Crystal  Space group  System  Theory  Electronic specific heat coefficient [mJ/(mol K²)]
Ti2MnFe  Fm-3m  -  PBEsol+DMFT  13.892
SrTiGe  P4/nmm  on the lattice of SrMnGe  PBEsol+DMFT  16.710